Compound & Symmetry & Case & Functional & Remark & Result \\
\hline
Ba5SnTe6 & No. 12 & In_Sn defect, defect formation energy minimized over growth conditions & r2SCAN+rVV10 with HSE06 band edges & - & energy of formation for net charge +1 with the electron chemical potential at the VBM -0.20 eV; energy of formation for net charge 0 with the electron chemical potential at the VBM 0.75 eV; energy of formation for net charge -1 with the electron chemical potential at the VBM 1.70 eV \\
CrFe5 & No. 65 & - & r2SCAN meta-GGA & - & average Bader volume per Cr atom 11.2 Å³; average Bader volume per Fe atom 11.9 Å³ \\
ZnAl4As4S & No. 160 & - & MACE-MPA-0 (machine-learned potential) & - & C44 29.69 GPa; polycrystalline Poisson's ratio ν (Hill average) 0.312; isotropic aggregate V_P 5.768 km s⁻¹; speed of sound (shear waves, polycrystal) 3.015 km s⁻¹; Θ_D (elastic) 354.0 K \\
BiS2 & C2/m & S 2p3/2 core level & HSE06 hybrid DFT & - & core-electron binding energy (CEBE) measured from the VB top 160.66 eV \\
ZnCrO(AsO4) & No. 62 & - & r2SCAN+U & - & formation enthalpy -1.78 eV/atom \\
4H-SiC & - & Sr_C defect, Wyckoff position 2a (0, 0, 0.19) & DD-RSH-CAM & further charges may be stable & emission linewidth at 300 K for hole capture by the +2 charge state 0.37 eV \\
Sm3Tl5 & No. 63 & - & r2SCAN meta-GGA & - & compression modulus 60 GPa \\
Y11Nb3O24 & No. 1 & - & r2SCAN meta-GGA & signs depend on the cell's orientation & electro-optic coefficient r33 3.14 pm/V; electro-optic coefficient r43 2.45 pm/V; electro-optic coefficient r32 2.11 pm/V; electro-optic coefficient r41 -1.65 pm/V; electro-optic coefficient r11 -1.37 pm/V; electro-optic coefficient r22 1.31 pm/V \\